Ag5 S6 Sr2 Y1 (#12), Li atom occupying a Sr lattice site (Li(Sr)), optimal growth conditions for forming the defect by r2SCAN with HSE06 band edges -> energy of defect formation with the Fermi level at the gap centre 0.20 eV